Computed values

When a (01$\bar{1}$2)-oriented surface of V$_{2}$(PO$_{4}$)$_{3}$ [R$\bar{3}$, no. 148] is calculated with r²SCAN+U, the adsorption energy of H is -2.20 eV.